Simulation summary

LuZrTi2P2 (I4mm), +0.75% biaxial strain parallel to (001) by GGA-PBEsol => average DOS within approximately ±0.2 eV of the Fermi level 0.746 states/eV per atom, E_strain 1.704 meV/atom, average in-plane stress (σ_xx + σ_yy)/2 (tensile > 0) 2.120 GPa
Zr2SSeTe2 (P3m1), (0001)-plane biaxial strain: -3%, cell clamped out of plane by rVV10 => average DOS within approximately ±0.2 eV of the Fermi level 0.283 states/eV per atom, E_strain 17.36 meV/atom, average in-plane stress (σ_xx + σ_yy)/2 (tensile > 0) -3.429 GPa
C32H28CaO14PbS4 (C2/m) by r²SCAN+rVV10 => zz component of the Ca electric-field-gradient tensor in its principal axis system -1.66 ×10²¹ V/m², calcium electric field gradient (EFG) asymmetry parameter 0.62, abs(C_Q) for Ca 1.64 MHz, highest nuclear quadrupole resonance frequency of calcium 0.337 MHz, zz component of the Pb electric-field-gradient tensor in its principal axis system 19.3 ×10²¹ V/m², lead electric field gradient (EFG) asymmetry parameter 0.42
LiGaSi (F-43m) by r2SCAN meta-GGA => hull distance 44 meV/atom, E_coh 3.24 eV atom⁻¹, mass per unit volume 3.51 g/cm^3